Simulation summary

Zr2Au4Ag3 (C2/m) by PBEsol → unit-cell volume (Z = 2) 318.0 Å³
Fe2Co3Sn (P-3m1, no. 164) by TM → conventional cell volume (Z = 1) 74.74 Å³
W3FeB3 (Cmcm, no. 63) by r2SCAN → cell volume V 289.0 Å³, number of formula units Z 4
MgV2O6 (C2/c) by PBEsol → volume of the conventional unit cell 488.3 Å³, number of atoms in the cell 36
ordered K0.5Li0.5CdAs (P-3m1, no. 164) by r2SCAN → conventional cell volume (6 atoms) 145.3 Å³
BeMg2SSe2 (Imm2, no. 44) by HSE06 → cell volume (12 atoms) 260.9 Å³, volume per atom 21.74 Å³
ordered AuGa0.5Al1.5 (Pmmm, no. 47) by PBE → unit-cell volume 116.3 Å³, number of atoms in the cell 6
PrBiSe3 (Cmcm, no. 63) by PET-OMat-S (machine-learned potential) → cell volume V (Z = 4) 575.8 Å³, volume per atom 28.79 Å³
YbH4P2 (I41/amd) by MACE-MPA-0 (machine-learned potential) → volume of the unit cell 420.9 Å³, number of atoms in the cell 28
Ag7Cu (C2/m) by GFN1-xTB (tight binding) → unit cell volume (16 atoms) 293.2 Å³, volume per atom 18.32 Å³
Rb2AgCl3 (Pnma, no. 62) by r2SCAN+rVV10 → conventional cell volume (24 atoms) 710.9 Å³, volume per atom 29.62 Å³
Tm2GaSi3 (Imm2) by r2SCAN → volume of the conventional unit cell 225.1 Å³, number of atoms in the cell 12
CoNi2Si6 (Immm, no. 71) by GFN1-xTB (tight binding) → cell volume (18 atoms) 259.2 Å³
CBr3F3Si (C2/m, no. 12) by rVV10 → cell volume (Z = 4) 730.3 Å³
SrBi4S7 (Cm, no. 8) by r2SCAN+rVV10 → conventional cell volume 633.1 Å³, number of formula units Z 2
Sr2NiMoO6 (Fm-3m, no. 225) by PBEsol → unit-cell volume (40 atoms) 475.5 Å³
TiRuO4 (Cmmm, no. 65) by MACE-MPA-0 (machine-learned potential) → cell volume V 131.3 Å³, number of formula units Z 2
spinel LiCr2O4 by r2SCAN → unit cell volume (Z = 8) 549.4 Å³
MgIn4GaO8 (R3m, no. 160) by HSE06 → cell volume (hexagonal axes) 540.1 Å³, number of formula units Z 3, volume per atom 12.86 Å³
CGe3Si (Imm2, no. 44) by r2SCAN → unit-cell volume (20 atoms) 351.4 Å³
ZrGeSi4N8 (F-43m, no. 216) by PET-MAD-S 1.6+D3(BJ) (machine-learned potential) → unit cell volume 520.8 Å³, number of atoms in the cell 56, volume per atom 9.300 Å³
Pb2Eu2O7 (Fd-3m, no. 227) by r2SCAN → volume of the conventional unit cell 1254 Å³, number of atoms in the cell 88
LiZn2F5 (Cmcm, no. 63) by r2SCAN → unit-cell volume (Z = 4) 387.2 Å³, volume per atom 12.10 Å³
Zr2Se (Pnnm, no. 58) by r2SCAN → volume of the unit cell 729.7 Å³, number of formula units Z 12, volume per atom 20.27 Å³